Simulation summary

formula & symmetry & system & theory & remark & result \\
\hline
C2 P1 Sb1 Ti4 & No. 187 & - & DFT-r2SCAN & - & formation enthalpy -0.95 eV atom⁻¹ \\
monoclinic AlNbO4 & - & O interstitial (O_{i}) & r2SCAN with HSE06 band edges & further charges may be stable & double donor level (2+/+) above E_v 0.70 eV; double donor level (2+/+) below E_c 4.42 eV; donor level (+/0) above E_v 1.90 eV; donor level (+/0) below E_c 3.22 eV; transition level (0/2-) above E_v 2.89 eV; transition level (0/2-) below E_c 2.22 eV \\
cesium indium molybdenum oxide (CsInMo2O8) & No. 164 & +2.4% uniaxial strain along [11-20] & DFT-PBEsol & - & mean atomic volume 20.1 Å3/atom \\
barium titanium oxide (Ba2TiO4) & No. 14 & Ba vacancy defect (VBa), site 4e at 0.31 0.16 0.07 & r2SCAN with HSE06 band edges & further charges may be stable & zero-phonon energy for electron capture at a centre of charge -1 4.34 eV; d_FC (electron capture, initial charge state -1) 1.22 eV; mean phonon energy ħω for electron capture at q = -1 60 meV; lower bound on the HR factor for electron capture at charge -1 20.3; classical barrier for nonradiative electron capture in the -1 charge state 2.00 eV; free-to-bound emission peak (radiative electron capture, initial q = -1) 3.12 eV \\